Q: What does hybrid DFT (HSE06) give for CsMgCuSe2 (Cmme) (remark: doubtful)?
A: The directional harmonic mean hole mass ⟨1/mh*⟩⁻¹ is 1.009 m_0.